At the r2SCAN+U level, rhombohedral Sr6YFe(BO3)6 (R-3) shows a Curie-Weiss temperature θCW of -0.41 K.